{"compound": "FeB-type ZrGe", "method": "LDA", "unit cell volume [Å³]": 144.8, "number of atoms in the cell": 8}
{"compound": "trigonal Ta4W5", "space_group": "P-3m1", "method": "optB88-vdW", "cell volume [Å³]": 151.5, "number of atoms in the cell": 9}
{"compound": "monoclinic SbGaTe3", "space_group": "P2_1/m", "method": "LDA", "cell volume V [Å³]": 302.4, "number of formula units Z": 2, "volume per atom [Å³]": 30.24}
{"compound": "BeCu2ZrS4", "space_group": "I-42m", "method": "r2SCAN", "cell volume [Å³]": 293.7, "number of atoms in the cell": 16}
{"compound": "trigonal Mo2PtCo", "space_group": "P3m1", "method": "PBEsol", "unit cell volume (Z = 1) [Å³]": 56.35}
{"compound": "tetragonal Y3Rh2Ag", "space_group": "P4/mmm", "method": "rev-vdW-DF2", "cell volume (6 atoms) [Å³]": 126.0}
{"compound": "triclinic C9H12N4O", "space_group": "P-1", "method": "r2SCAN+rVV10", "cell volume V (52 atoms) [Å³]": 444.1}
{"compound": "tetragonal ZrTiCu2Si4", "space_group": "P4mm", "method": "PBEsol", "unit cell volume [Å³]": 114.0, "number of formula units Z": 1}
{"compound": "AuZn", "space_group": "Pmma", "method": "BEEF-vdW", "unit cell volume (4 atoms) [Å³]": 66.88}
{"compound": "Ti2BeB3", "space_group": "Imma", "method": "r2SCAN", "unit cell volume (24 atoms) [Å³]": 219.4, "volume per atom [Å³]": 9.140}
{"compound": "Ti2VCN2", "space_group": "Immm", "method": "PET-OMat-S (machine-learned potential)", "unit cell volume (Z = 2) [Å³]": 113.9}
{"compound": "Fr4K2I5Br", "space_group": "C2/m", "method": "r2SCAN+D3(BJ)", "conventional cell volume [Å³]": 1267, "number of formula units Z": 2}
{"compound": "orthorhombic P2Te3", "space_group": "Pnma", "method": "PET-OMAD-S+D3(BJ) (machine-learned potential)", "unit cell volume [Å³]": 474.2, "number of formula units Z": 4}
{"compound": "rhombohedral NaCrTe2", "space_group": "R-3m", "method": "HSE06", "volume of the conventional unit cell (hexagonal axes) [Å³]": 379.5, "number of formula units Z": 3}
{"compound": "tetragonal Mg2MnCoNi4N2", "space_group": "I4/mmm", "method": "SevenNet-0 (machine-learned potential)", "remark": "not the ground state", "cell volume (Z = 2) [Å³]": 227.6}
{"compound": "tetragonal Cu2ZnPbS4", "space_group": "I-4", "method": "PBE", "cell volume (16 atoms) [Å³]": 341.0, "volume per atom [Å³]": 21.32}
{"compound": "tetragonal Tm3Al2", "space_group": "P4_2/mnm", "method": "r2SCAN", "unit cell volume (Z = 4) [Å³]": 489.2}
{"compound": "orthorhombic La2NiO5", "space_group": "Cccm", "method": "r2SCAN+U", "cell volume V (Z = 4) [Å³]": 407.7}
{"compound": "monoclinic PtB2S2", "space_group": "P2_1/c", "method": "r2SCAN", "unit-cell volume (Z = 2) [Å³]": 127.8}
{"compound": "Mg2GeSiP4", "space_group": "I-4", "method": "PET-OMat-S (machine-learned potential)", "volume of the unit cell (16 atoms) [Å³]": 350.3}
{"compound": "Ga2Al4N3Sb3", "space_group": "P3m1", "method": "r2SCAN+rVV10", "conventional cell volume [Å³]": 210.2, "number of atoms in the cell": 12}
{"compound": "L21 HfNi2Sn", "method": "CHGNet 0.3.0 (machine-learned potential)", "cell volume V [Å³]": 247.5, "number of atoms in the cell": 16, "volume per atom [Å³]": 15.47}
{"compound": "tetragonal Ta3Bi4", "space_group": "I4/mmm", "method": "MACE-MPA-0 (machine-learned potential)", "conventional cell volume [Å³]": 373.5, "number of formula units Z": 2}
{"compound": "Pd6Cd", "space_group": "R-3", "method": "MACE-MPA-0 (machine-learned potential)", "unit-cell volume (hexagonal axes) [Å³]": 340.1, "number of atoms in the cell": 21}